DFT results

At the MEAM (force field) level, Mn2Ni3 (R-3m, #166) shows a mean atomic volume of 11.5 Å3/atom.

According to DFT (r2SCAN), Ba2MgPtAu (P4/nmm, #129) has a mean atomic volume of 31.8 Å3/atom.